r2SCAN+rVV10 run on TaNb2HfC4 [P3m1] finished: conventional cell volume = 108.3 Å³, number of atoms in the cell = 8
r2SCAN run on InAl2BP4 [P3m1] finished: unit cell volume (8 atoms) = 156.4 Å³
Tersoff (force field) run on Si3Ge5 [P-43m] finished: cell volume V (8 atoms) = 172.8 Å³
r2SCAN run on spinel CdIn2O4 [Fd-3m] finished: volume of the unit cell = 779.0 Å³, number of atoms in the cell = 56
PET-MAD-S 1.6 (machine-learned potential) run on AgAuSn [R3m] finished: conventional cell volume (hexagonal axes) = 183.6 Å³, number of atoms in the cell = 9, volume per atom = 20.40 Å³
AM05 run on CaLa2Te3 [P-3m1] finished: unit cell volume (6 atoms) = 195.8 Å³
PET-OMat-S (machine-learned potential) run on Ti2NbMoAl12 [P4/mmm] finished: unit cell volume = 250.5 Å³, number of formula units Z = 1
r2SCAN run on palmierite-type Ba3Nb2O8 finished: unit cell volume (hexagonal axes, 39 atoms) = 679.8 Å³
r2SCAN+rVV10 run on AgIn2AsSe2 [I-4m2] finished: cell volume V = 333.7 Å³, number of atoms in the cell = 12
r2SCAN run on Rb5NaO2Te [P4/mmm] finished: conventional cell volume (9 atoms) = 321.2 Å³
r2SCAN run on MgGaAlSe2TeS [P1] finished: unit cell volume (7 atoms) = 185.2 Å³
MACE-MPA-0 (machine-learned potential) run on AuAsO4 [I-4] finished: unit cell volume = 176.8 Å³, number of formula units Z = 2
AM05 run on GePb3 [P-4m2] finished: volume of the conventional unit cell = 146.1 Å³, number of formula units Z = 1
MACE-MPA-0 (machine-learned potential) run on La3SnO [Imm2] finished: volume of the unit cell = 283.1 Å³, number of atoms in the cell = 10
PET-MAD-S 1.6 (machine-learned potential) run on NaLiGa2Te4 [I-4] finished: volume of the conventional unit cell = 516.0 Å³, number of formula units Z = 2
LDA run on TaNb2Mn3 [P4/mmm] finished: cell volume = 81.03 Å³, number of formula units Z = 1
r2SCAN run on ScRh2IrB [P4/mmm] finished: volume of the conventional unit cell (Z = 1) = 68.90 Å³
r2SCAN run on Sr2ZrPt7Ge3 [I-4m2] finished: unit cell volume = 496.6 Å³, number of formula units Z = 2, volume per atom = 19.10 Å³
r2SCAN+rVV10 run on K6SnI8 [Fm-3m] finished: cell volume (Z = 4) = 2698 Å³
PBEsol run on La6Sn3O2 [I4/mmm] finished: unit cell volume (Z = 2) = 618.0 Å³, volume per atom = 28.09 Å³
r2SCAN run on TiW [P2_1/m] finished: cell volume V (4 atoms) = 64.48 Å³
PBEsol run on PdAl6Ge2 [P-62m] finished: cell volume (Z = 1) = 150.3 Å³, volume per atom = 16.70 Å³
r2SCAN run on Y6AsBi2Sb3 [C2] finished: unit-cell volume = 709.8 Å³, number of formula units Z = 2
PBE run on rock-salt yttrium monosulphide finished: volume of the unit cell = 168.9 Å³, number of atoms in the cell = 8
LDA run on NiAgCu2 [P4/mmm] finished: unit cell volume = 47.80 Å³, number of formula units Z = 1
optB88-vdW run on Ca3PdNi [P2_1/m] finished: conventional cell volume = 243.7 Å³, number of atoms in the cell = 10
r2SCAN+U+rVV10 run on Cr2VI6 [Pnnm] finished: unit cell volume = 587.5 Å³, number of atoms in the cell = 18
r2SCAN run on NaSr3Y(PO4)3F [P-3] finished: unit cell volume = 559.0 Å³, number of atoms in the cell = 42, volume per atom = 13.31 Å³
r2SCAN run on KTlTe [P6_3/mmc] finished: unit cell volume = 210.8 Å³, number of formula units Z = 2
PBEsol run on Cs4K2SbP [P-6m2] finished: unit cell volume = 355.3 Å³, number of atoms in the cell = 8, volume per atom = 44.41 Å³
r2SCAN run on BaH6F8 [P-62c] finished: cell volume (60 atoms) = 652.8 Å³, volume per atom = 10.88 Å³
r2SCAN run on Mg3Te2I2 [P-3m1] finished: unit cell volume = 214.5 Å³, number of atoms in the cell = 7